Calculated properties

Formula	Space group	Case	Theory	κ_L [W/(m·K)]	κ_lat without phonon-isotope scattering [W/(m·K)]	κ_L at 100 nm grain size [W/(m·K)]	Lattice heat diffusivity [mm²/s]	C_V/V [MJ/(m³ K)]	Heat-capacity-weighted phonon–phonon linewidth in per cent of frequency
Ba3GeMgN4	#52	300 K	r²SCAN	2.2	2.3	1.7	1.2	1.87	2.3